Crystal & Symmetry & lab value & Functional & Remark & Result \\
\hline
CuAlTe2 & I-42d & band gap 2.06 eV (approximate), band gap 2.06 eV, density 5.47 g/cm³ (chalcopyrite, 298 K) & HSE06+D3 & - & calculated E$_g$^dir 2.26 eV; calculated E$_g$^SOC 2.05 eV; density 5.46 g/cm^3; formation energy with respect to competing phases -46 meV per atom \\
CoSc$_7$Br$_{12}$ & R$\bar{3}$, rhombohedral & - & HSE06 & - & calculated E$_g$^dir 0.68 eV; calculated E$_g$^SOC 0.65 eV; calculated lowest direct energy gap with spin–orbit effects 0.68 eV \\
Sr$_2$Mn$_2$AsP$_2$H & Cmcm, orthorhombic & - & HSE06 & - & calculated E$_g$^dir 2.04 eV \\
monoclinic K₃La₂ErSe₆ & C2/m, monoclinic & - & r2SCAN+rVV10 & 4f levels left out & calculated E$_g$^dir 2.76 eV \\